Computed values

| compound | space group | theory | cell volume (hexagonal axes, 30 atoms) [Å³] | volume per atom [Å³] |
|---|---|---|---|---|
| CaAg₂GeCl₆ | R3 | DFT-LDA | 693.0 | 23.10 |